Simulation summary

Formula  Symmetry  System  Theory  Remark  Result
Cs2BeGeO4  Fddd  -  r2SCAN shifted to the HSE06 gap  -  onset of direct absorption at 1 per μm 6.04 eV; theoretical onset above band gap 0.47 eV; onset of direct absorption at 10 per μm 6.77 eV; direct absorption at 589 nm 0.00 per μm; efficiency of an ideal solar cell 0.5 μm thick by direct absorption 0.0 %
MgHgO2  R-3m  nitrogen replacing oxygen  r2SCAN with HSE06 band edges  -  zero phonon line (hole capture at charge -1) 2.40 eV; relaxation energy (hole capture at charge -1) 0.52 eV; mean phonon energy (hole capture at charge -1) 52 meV; lower bound on the Huang Rhys factor (hole capture at charge -1) 10.0; classical barrier to nonradiative capture (hole capture at charge -1) 1.72 eV; emission peak if radiative (hole capture at charge -1) 1.88 eV
La4RuZn  F-43m  -  r²SCAN  -  theoretical band gap 0.00 eV
La2Sr2Zn  Fmmm  -  r²SCAN  -  lattice constant a 5.562 Å; lattice constant b 5.563 Å; lattice constant c 26.14 Å; density 4.258 g/cm³; mean distance to the nearest neighbour 3.485 Å; mean distance from La to its 13 nearest neighbours 3.751 Å
rhombohedral yttrium oxyfluoride  -  migration of the tungsten interstitial, q = +2  HSE  In r2SCAN the search met a form with two or more host atoms on other elements' sites, 3.1 eV under the path's top  migration barrier (within the (0 0 1) plane) 4.31 eV
Pb4S2SeTe  P4mm  +3% uniaxial strain parallel to [100]  rev-vdW-DF2  -  volume 30.8 Å³/atom
Mg5Pt4Ag  P4/mmm  -  r²SCAN  -  shear modulus 52.8 GPa; Young's modulus 137 GPa; Poisson ratio 0.30; density 10.5 g/cm³; hydrostatic bulk modulus 113 GPa; universal anisotropy index 1.4
K3LiPb2Sn2  Cmcm  -  r²SCAN  -  theoretical least direct gap with spin-orbit coupling 0.90 eV
BaSr4Te5  I4/mmm  -  r2SCAN+rVV10  -  energy of formation -2.04 eV/atom
film of BaZnO2(0001) [P3121] on ZnO(11-20) [P63mc]  -  -  r2SCAN+rVV10  -  work of separation 1.66 J/m²; shortest distance across 1.90 Å; interface dipole -0.567 eV
trigonal PuGa3  -  aluminum replacing gallium (site 2 of 2), on 1 of 24 sublattice sites  GGA-PBEsol  -  density of states within about 0.4 eV of the Fermi level 1.241 states/eV per atom; net spin moment of the cell 0.012 μB; largest spin moment on one atom 4.870 μB
NiAs-type scandium monotelluride  -  wavelength: 633, thickness: 10  r²SCAN  -  contrast of the reflectance between polarisations at 633 nm 11 points
HfWO4  I41md  -  mBEEF  -  energy of formation -2.72 eV/atom
Li8Nb2O9  P-1  titanium replacing niobium, 2i site at (0.14, 0.12, 0.86)  r2SCAN with HSE06 band edges  further charges may be stable  zero phonon line (electron capture at charge 0) 3.85 eV
D023 TiAl3  I4/mmm  -  r²SCAN  -  resistivity rise at 300 K 0.42 % per K; resistivity at 77 K 0.70 μΩ cm; resistivity of 8nm wire along best of three axes at 300 K 28 μΩ cm; current weighted mean free path at 300 K 18 nm; Drude lifetime at 300 K 29 fs; electronic thermal conductivity by Wiedemann Franz at 300 K 68 W/(m K)
CdSnSbAs  I212121  at 600 K  r2SCAN+rVV10  -  lattice thermal conductivity 2.0 W/(m K); isotopically pure lattice thermal conductivity 2.0 W/(m K); lattice thermal conductivity in 100 nm grains 1.2 W/(m K); lattice thermal diffusivity 1.5 mm²/s; isochoric heat capacity 1.32 MJ/(m³ K); heat capacity weighted anharmonic linewidth percent of frequency 4.2
CrPaTaO6  C2/c  -  r2SCAN+U shifted to the HSE06 gap  -  onset of direct absorption at 1 per μm 3.40 eV; theoretical onset above band gap 0.19 eV; onset of direct absorption at 10 per μm 3.93 eV; direct absorption at 589 nm 0.00 per μm; efficiency of an ideal solar cell 0.5 μm thick by direct absorption 1.7 %
B2 cobalt monosilicide  -  (111) surface, top layer half a plane of Co, then Si  r²SCAN  -  tensile surface stress averaged over directions 4.2 N/m
Rb6AlSb3  P21/m  -  HSE06 + SOC  -  undoped Seebeck coefficient (600 K) -617 μV/K; undoped Seebeck coefficient (900 K) -458 μV/K
ScZr5Ru4  P4/mmm  -  r²SCAN  -  volume 18.6 Å³/atom
RbSm2CuSe4  Cmcm  -  r2SCAN+rVV10  -  rms displacement along one axis at 298 K (Rb) 0.126 Å; rms displacement along one axis at 298 K (Sm) 0.092 Å; rms displacement along one axis at 298 K (Cu) 0.122 Å; rms displacement along one axis at 298 K (Se) 0.099 Å
Ba2H3Br  P-3m1  +3% shear strain between [11-20] and [1-100]  G0W0+BSE  -  refractive index at 589 nm with excitons 2.171
ErPdAl  Pnma  -  r²SCAN  -  field gradient Vzz (Pd) 14.3 ×10²¹ V/m²; field gradient's asymmetry (Pd) 0.39; quadrupole coupling size (Pd) 229 MHz; highest NQR line (Pd) 66.8 MHz; field gradient Vzz (Al) -1.22 ×10²¹ V/m²; field gradient's asymmetry (Al) 0.76
Na3CdOF3  P4/mmm  (110) surface  r²SCAN  -  surface energy 0.52 J/m2